Within r²SCAN+rVV10, the NiSi$_2$ (111)/CrB (111) interface is found to have a work of separation of 3.01 J/m², a shortest distance across of 2.01 Å and a contact potential of -0.493 eV.
Within r²SCAN+rVV10, CuPd(110) on BaSO4(001) (baryte structure) (remark: this method failed a lab check: a work of adhesion's change between two substrates) is found to have a work of separation of 0.58 J/m², a work of adhesion (at most twice the metal's surface energy) of 0.58 J/m² and a contact angle of 135 degrees.
Within r²SCAN+rVV10, Cmc21 MoP2(111) on Pmc21 ScAlN2(010) [wurtzite (10-10)] (remark: this method failed a lab check: work of separation) is found to have a work of separation of 1.95 J/m².
R-3m Bi2Se3(0001) on P-3m1 Ge2Sb2Te5(0001) was studied in r²SCAN+rVV10, where its work of separation equals 0.328 J/m² and its shortest distance across equals 3.72 Å.
Within r²SCAN+rVV10, I-42m Cu2HgSiTe4(110) on P21/c Pb2O3(10-1) is found to have a work of separation of 0.71 J/m², a shortest distance across of 1.84 Å and an interface dipole of -0.20 eV.
Within r²SCAN+rVV10, the CaS (100)/Ga$_2$AsP (001) [zincblende (100)] interface is found to have a work of separation of 0.845 J/m², a shortest distance across of 2.51 Å and an interface dipole of -1.44 eV.
the La$_2$Si$_2$O$_7$ (001)/CaSnF$_6$ (01$\bar{1}$2) interface was studied in r²SCAN+rVV10, where its work of separation equals 1.18 J/m², its shortest distance across equals 1.97 Å and its interface dipole equals -0.62 eV.
the Nb$_6$C$_5$ (021)/AgGaSe$_2$ (101) interface was studied in r²SCAN+rVV10 (remark: this method failed a lab check: work of separation), where its work of separation equals 1.76 J/m².
Within r²SCAN+rVV10, Pm-3m ZrIr3(110) on I-42d CuAlS2(101) (remark: this method failed a lab check: work of separation) is found to have a work of separation of 2.53 J/m².
the Cu (001)/CaMoO$_4$ (112) interface was studied in r²SCAN+rVV10 (remark: this method failed a lab check: a work of adhesion's change between two substrates), where its work of separation equals 0.79 J/m², its work of adhesion (at most twice the metal's surface energy) equals 0.79 J/m² and its contact angle equals 127 degrees.
Within r²SCAN+rVV10, Pm-3m NiAl(110) on Fd-3m LaPt2(110) is found to have a work of separation of 3.00 J/m², a shortest distance across of 2.56 Å and a contact potential of 1.42 eV.
the Co$_2$MnSi (110)/Au (110) interface was studied in r²SCAN+rVV10, where its work of separation equals 3.02 J/m², its shortest distance across equals 2.55 Å and its contact potential equals -0.331 eV.
Within r²SCAN+rVV10, the Ca$_4$Sb$_2$O (001)/Ba$_2$PCl (10$\bar{1}$4) interface is found to have a work of separation of 1.01 J/m², a shortest distance across of 2.86 Å and an interface dipole of 1.10 eV.
the TiSi$_2$ (111) (Fddd)/BaAg$_5$ (10$\bar{1}$0) interface was studied in r²SCAN+rVV10, where its work of separation equals 1.72 J/m², its shortest distance across equals 2.40 Å and its contact potential equals 1.73 eV.
Within r²SCAN+rVV10, the TiO$_2$ (101) (P4$_2$/mnm)/hexagonal MoS$_2$ (0001) interface is found to have a work of separation of 0.375 J/m², a shortest distance across of 2.96 Å and an interface dipole of 0.190 eV.
the In (101)/AlInAs$_2$ (112) [zincblende (110)] interface was studied in r²SCAN+rVV10 (remark: this method failed a lab check: work of separation), where its work of separation equals 0.719 J/m².